DFT results

Q: What does RPBE give for the (10-1) surface plane of Tm2GaGe (P21/m, monoclinic) (remark: on (10−1), C next to Ga and Tm, O to Tm, at a higher saddle than the lowest, with the bond at 1.76 Å)?
A: The transition-state energy E_TS for dissociative adsorption of CO2 with the RPBE functional is -0.79 eV.